Calculated properties

HSE gives Ga3PSb2 (I-4m2) a unit cell volume of 310.4 Å³ and a number of formula units Z of 2.
PET-OMat-S (machine-learned potential) predicts that CsRb3Tl2In2Te4 (Pm) has a unit cell volume (12 atoms) of 542.1 Å³.
r²SCAN predicts that β-OsP4 (P-1) has a unit cell volume of 235.0 Å³, a number of atoms in the cell of 15 and a volume per atom of 15.67 Å³.
MACE-MPA-0 (machine-learned potential) predicts that α-quartz GeO2 has a unit cell volume (Z = 3) of 129.3 Å³.
r²SCAN gives Y5ScZn4 (Pmmm) a unit cell volume (40 atoms) of 962.8 Å³.
r²SCAN predicts that Al2O2ClF (P21/m) has a unit cell volume of 161.4 Å³, a number of atoms in the cell of 12 and a volume per atom of 13.45 Å³.
MACE-MPA-0 (machine-learned potential) predicts that NaTbSe2 (R-3m) has a unit cell volume (hexagonal axes) of 316.9 Å³ and a number of atoms in the cell of 12.
r²SCAN predicts that Mn4Ge (I4/m) has a unit cell volume (Z = 2) of 142.3 Å³.
DFT-LDA predicts that TiVO3 (R3c) (remark: not the ground state) has a unit cell volume (hexagonal axes) of 285.9 Å³ and a number of formula units Z of 6.
HSE predicts that Ti4AlAg3 (I4/mmm) has a unit cell volume of 267.5 Å³, a number of formula units Z of 2 and a volume per atom of 16.72 Å³.
B3LYP predicts that NaBaCdBi (F-43m) has a unit cell volume (16 atoms) of 578.0 Å³.
SevenNet-l3i5 (machine-learned potential) predicts that MoHfCN (R3m) has a unit cell volume (hexagonal axes, 12 atoms) of 134.7 Å³.
GGA-PBEsol predicts that V2RuPt (Cmmm) has a unit cell volume (Z = 4) of 216.0 Å³.
GGA-PBE gives MgCo7O8 (P3m1) (remark: not the ground state) a unit cell volume of 189.2 Å³, a number of formula units Z of 1 and a volume per atom of 11.82 Å³.
SevenNet-l3i5 (machine-learned potential) gives ZnGa2S2Se2 (C2) a unit cell volume of 327.1 Å³, a number of formula units Z of 2 and a volume per atom of 23.37 Å³.
r²SCAN predicts that Ba2Rh9Cd2In6 (R-3m) has a unit cell volume (hexagonal axes) of 1114 Å³ and a number of formula units Z of 3.
N12 gives Ag2ZnHfTe4 (I-4) a unit cell volume of 502.3 Å³, a number of atoms in the cell of 16 and a volume per atom of 31.40 Å³.
MACE-MPA-0 (machine-learned potential) gives WTiC (Pna21) a unit cell volume of 151.9 Å³ and a number of formula units Z of 4.
GGA-PBEsol predicts that CaGa2As2 (P21/c) has a unit cell volume of 441.8 Å³ and a number of formula units Z of 4.
r²SCAN predicts that FeCo (R-3m) (remark: doubtful: it relaxed to a cell whose proportions differ from the given one's by over 8%) has a unit cell volume (hexagonal axes, 6 atoms) of 69.16 Å³.
SevenNet-l3i5 (machine-learned potential) predicts that CrNi12Sn3 (P4/mmm) has a unit cell volume of 199.5 Å³ and a number of atoms in the cell of 16.
r²SCAN predicts that orthorhombic CrVO4 (Cmcm) (remark: not the ground state) has a unit cell volume (Z = 4) of 276.8 Å³.
GGA-PBE gives YCd4SbO4 (P4/mmm) a unit cell volume of 184.5 Å³ and a number of formula units Z of 1.
OFR2 predicts that SnPbS4 (P21/c) has a unit cell volume of 311.8 Å³, a number of formula units Z of 2 and a volume per atom of 25.98 Å³.